[G₀W₀@r2SCAN] Hg2GeTe4 in I-4, start: r²SCAN, carriers: electrons: G0W0 electron effective mass along the lightest direction = 0.08 m_e, G0W0 electron effective mass along the heaviest direction = 0.10 m_e, assured electron DOS mass mde from one-shot GW = 0.08 m_e, electron complexity factor (G0W0) = 0.9, assured electron complexity factor (G0W0) = 0.9